crystal  space group  system  theory  remark  result  experimental value
BaSrIn2Sn2  P63/mmc  -  r2SCAN meta-GGA  -  mean Bader charge (Ba) 1.28 e; mean Bader charge (Sr) 1.33 e; mean Bader charge (In) -0.39 e; mean Bader charge (Sn) -0.92 e  -
Pd2Si (palladium silicide)  I4/mmm, No. 139  -  r2SCAN meta-GGA  -  bulk modulus 176 GPa  -
C7H4FeN3O2S2  P-1, No. 2  -  r²SCAN+rVV10 shifted to the HSE06 gap  -  refractive index at 589 nm (at 35° from a) 1.86; refractive index at 589 nm (at 53° from c) 2.11; refractive index at 589 nm (at 24° from b) 2.54  -
Y2AgV9S18 (yttrium silver vanadium sulfide)  C2/m, No. 12  double counting: fixed, bands: pbesol, kelvin: 600  PBEsol+DMFT at 600 K with a fixed double counting, paramagnetic  -  paramagnet's gap by DMFT 0.0 eV; mass enhancement by DMFT 3.02; electronic heat capacity coefficient γ by DMFT, per formula unit 307.2 mJ/(mol K²); paramagnet's largest lasting local moment along one axis by DMFT 1.95 μB; largest instantaneous local moment along one axis by DMFT 2.41 μB  -
intermetallic PdAuZnAl  P4mm, No. 99  -  r2SCAN meta-GGA  -  volume 15 Å³ per atom  -
ordered K1.5Rb0.5CdCl2Br2  Amm2, No. 38  -  r2SCAN meta-GGA  doubtful  hole mass (harmonic mean over directions) 1.756 m_e  -
ordered InP0.2As0.8  Imm2, No. 44  (1 0 0) slab, 8.6 Å thick film  SevenNet-0 (machine-learned potential)  -  surface energy 0.4 J/m²  -
Sr4BiMoH4 (strontium bismuth molybdenum hydride)  Cmmm, No. 65  -  HSE06 hybrid DFT  -  net magnetic moment 0.5 μB per atom  -
HfTi2SiC4  P3m1, No. 156  -0.8% (0001) biaxial strain  r2SCAN meta-GGA  -  lowest optical phonon at the zone centre (negative if imaginary) 70.85 cm⁻¹  -
fluorite-type AuIn2  -  -  r2SCAN meta-GGA  -  bulk modulus 68 GPa  -
Sc2(CN2)3  R-3c, No. 167  (10-11) slab, CN2 termination above N  r2SCAN meta-GGA  -  computed gap at face 2.84 eV  -
PN2F5  P1, No. 1  under 1.5 GPa pressure  vdW-DF2  -  volume 14 Å³ per atom  -
BaGaAlSe4 (barium gallium aluminum selenide)  P4/nbm, No. 125  -  r²SCAN+rVV10 and r²SCAN  -  electron Frohlich coupling 1.08; electron polaron binding 27 meV; electron polaron mass 0.40 m_e; hole Frohlich coupling 1.97; hole polaron binding 50 meV; hole polaron mass 1.5 m_e  -
Mo4O11F  Pc  -  r²SCAN+U  -  largest atomic moment 0.36 μB; magnetisation 0.00 T; lead of parallel spins over the best other order -16 meV per magnetic atom  -
AcGa3(BO3)4  R32, No. 155  -  r2SCAN meta-GGA  -  hole mass (in the ab plane) 2.7 m_e; hole mass (along c) 17 m_e  -
NbH2 on Si(110)  -  -  r²SCAN with HSE06 band edges  this method failed its lab check  electron barrier 0.34 eV; hole barrier 0.78 eV  -
BaGaAsO  P63mc  at 300 K  r2SCAN meta-GGA  -  lattice thermal conductivity 6.3 W/(m K); isotopically pure lattice thermal conductivity 6.3 W/(m K); lattice thermal conductivity in 100 nm grains 4.2 W/(m K); lattice thermal diffusivity 3.9 mm²/s; isochoric heat capacity 1.63 MJ/(m³ K); heat capacity weighted anharmonic linewidth percent of frequency 1.1  -
BaBi2Ta2O9 (barium bismuth tantalum oxide)  I4/mmm, No. 139  -  HSE06 hybrid DFT  -  computed least direct gap 3.89 eV  -
HgWO3F2  P21/m, No. 11  -  r2SCAN meta-GGA  -  energy above hull 0.0 meV/atom; cohesive energy 4.72 eV/atom; density 7.30 g/cm³; formation energy with spin-orbit coupling -2.034 eV/atom  -
Sc2O2(SeO3)  P21/c  -  HSE06 hybrid DFT  -  computed band gap 5.8 eV  -
sodium(110) bonded to graphite-structured carbon(0001)  -  -  r²SCAN+rVV10  this method failed its lab check  work of separation 0.41 J/m²; work of adhesion (at most twice the metal's surface energy) 0.41 J/m²; contact angle 56 degrees  -
Ag2ZnSiO4  Pc, No. 7  point defect V(Zn) (q = 0), at the Zn-rich extreme  r2SCAN meta-GGA  -  formation energy 5.2 eV  -
Hf3CrAl2C2  P3m1  on the lattice of Ti3CrAl2C2  vdW-DF  -  computed band gap 0.0 eV  -
Gd2GeO5  Pnma  -  r2SCAN meta-GGA  -  rms displacement along one axis at 298 K (Gd) 0.066 Å; rms displacement along one axis at 298 K (Ge) 0.062 Å; rms displacement along one axis at 298 K (O) 0.079 Å  -
MgAuScSiS4  R-3, No. 148  -  r²SCAN+rVV10  -  density 4.48 g/cm³; energy above competing phases 182 meV/atom; cohesive energy 4.54 eV/atom; states at Fermi level 0.10 per eV per atom  -
Rb2TiSi6O15  Cc, No. 9  (0 0 1) slab  r2SCAN meta-GGA  -  surface energy 1.1 J/m²  -
ordered YAs0.5Sb0.5  R-3m, No. 166  point defect Hf(Y), 1 out of 14  r²SCAN+SOC  doubtful: it includes the strain energy of another functional's geometry  substitution energy 1.7 eV  -
ZrNbMoRu  F-43m  -  DFT-LDA  -  volume 16 Å³ per atom  -
SrRh4B4 (strontium rhodium boride)  P42/n, No. 86  -  r2SCAN meta-GGA  -  absorption of a small sphere in water (400 to 700 nm) 14 μm²/μm³; absorption of a small sphere in water (700 to 1350 nm) 4.7 μm²/μm³  -
PS2F  Pnna  -  r²SCAN+rVV10  -  isochoric specific heat at 298 K 0.695 J/(g K)  -
CaTi2O4-type MgCr2O4  -  -  r²SCAN+U  -  energy above hull 97 meV/atom; density 4.87 g/cm³  MgCr2O4 (Fd-3m): density 4.43 g/cm³
FrGdZnPo3  Cmcm  -  r²SCAN+rVV10  -  electrons per atom (filled shells, Po 6p) 4.8; band centre from the valence band top (filled shells, Po 6p) -1.90 eV  -